VNi12As3 (vanadium nickel arsenide) (space group P4/mmm) by DFT-r2SCAN -> average volume per atom 11.2 A^3/atom